Simulation summary

## Li2MgH4 (Cmmm), temperature: 600, bands: hse06, doping: 21
Boltzmann transport at a constant relaxation time (r2SCAN's bands fitted to HSE06's, with spin-orbit coupling) results
S (n-type, 10²¹ cm⁻³, 600 K, constant τ): -80 μV/K
electron conductivity effective mass at n = 10²¹ cm⁻³ and 600 K: 0.72 m₀
N_v*K* at 600 K for an electron density of 10²¹ cm⁻³: 2.7
power factor S²σ at optimal electron doping at 600 K for a relaxation time of 10 fs: 23.7 μW/(cm K²)
n-type PF_max (best axis, 600 K, τ = 10 fs): 27.6 μW/(cm K²)
thermoelectric power factor (PF) anisotropy ratio, best/worst axis, with electron doping optimized for the best axis (T = 600 K): 1.5

## orthorhombic palladium dioxide (Pnnm), temperature: 600, doping: 21
a constant relaxation time in r2SCAN with spin-orbit coupling results
S (n-type, 10²¹ cm⁻³, 600 K, constant τ): -209 μV/K
p-type Seebeck coefficient S (CRTA, p = 10²¹ cm⁻³, T = 600 K): 258 μV/K